Calculated properties

PdNi5 (P-6m2) by OFR2 -> volume of the unit cell 67.74 Å³, number of atoms in the cell 6